Calculated properties

tetragonal Pd5SnP in P4/mmm, no. 123
functional: r2SCAN
energy above hull: 0.0 meV/atom
cohesive energy: 4.43 eV/atom
states at Fermi level: 0.44 per eV per atom
unenhanced Sommerfeld coefficient: 7.35 mJ/(mol K²)
density: 10.37 g/cm³
formation energy with spin-orbit coupling: -0.547 eV/atom

tetragonal Mn3Pt12In in P4/mmm, no. 123
functional: r2SCAN
energy above hull: 3 meV/atom
cohesive energy: 5.51 eV/atom
states at Fermi level: 0.75 per eV per atom
unenhanced Sommerfeld coefficient: 28.2 mJ/(mol K²)
density: 17.83 g/cm³
formation energy with spin-orbit coupling: -0.466 eV/atom

monoclinic Bi2MgSnO6 in P21/c, no. 14
functional: r2SCAN, harmonic, at constant volume
harmonic heat capacity at 298 K by r2SCAN: 205 J/(mol K)

a-CoHfFeP (atomic ratio Co:Hf:Fe:P = 56:18:12:14)
functional: r2SCAN
remark: a learned potential made the glass
vibrational entropy at 300 K: 3.70 k_B per atom
zero-point energy: 36.6 meV/atom

RbI2Br4 in Fddd
functional: r2SCAN+rVV10
energy above hull: 100 meV/atom
cohesive energy: 1.93 eV/atom
states at Fermi level: 0.48 per eV per atom
unenhanced Sommerfeld coefficient: 7.84 mJ/(mol K²)
density: 3.85 g/cm³
formation energy with spin-orbit coupling: -0.558 eV/atom

tetragonal Sc2AuGa in P4/mmm, no. 123
functional: r2SCAN
energy above hull: 23 meV/atom
cohesive energy: 4.33 eV/atom
states at Fermi level: 0.51 per eV per atom
unenhanced Sommerfeld coefficient: 4.80 mJ/(mol K²)
density: 7.74 g/cm³
formation energy with spin-orbit coupling: -0.764 eV/atom

orthorhombic LaNiCu in Pmma, no. 51
functional: r2SCAN
energy above hull: 6 meV/atom
cohesive energy: 4.39 eV/atom
states at Fermi level: 0.68 per eV per atom
unenhanced Sommerfeld coefficient: 4.80 mJ/(mol K²)
density: 7.27 g/cm³

La3Pt4Si2 in C2/m
functional: r2SCAN
energy above hull: 23 meV/atom
cohesive energy: 6.10 eV/atom
states at Fermi level: 0.53 per eV per atom
unenhanced Sommerfeld coefficient: 11.16 mJ/(mol K²)
density: 10.29 g/cm³
formation energy with spin-orbit coupling: -1.204 eV/atom

monoclinic BaTi2O5 in C2, no. 5
functional: r2SCAN, quasi-harmonic to first order, at constant pressure, with the electrons' part, if any
heat capacity at constant pressure at 300 K by r2SCAN: 158.4 J/(mol K)

hexagonal BaRh in P63/mmc, no. 194
functional: r2SCAN+rVV10
energy above hull: 11 meV/atom
cohesive energy: 4.20 eV/atom
states at Fermi level: 1.10 per eV per atom
unenhanced Sommerfeld coefficient: 5.16 mJ/(mol K²)
density: 5.66 g/cm³

hexagonal GaTi4N3 in P63/mmc, no. 194
functional: r2SCAN
vibrational entropy (50 K): 4.8 J/(mol K)
vibrational entropy (100 K): 25.6 J/(mol K)
vibrational entropy (200 K): 84.0 J/(mol K)
vibrational entropy (298 K): 137.6 J/(mol K)
vibrational entropy (600 K): 256.8 J/(mol K)
vibrational entropy (1000 K): 354.4 J/(mol K)

cubic Co3Si in Pm-3m, no. 221
functional: PBEsol+DMFT
electronic heat capacity coefficient γ: 31.824 mJ/(mol K²)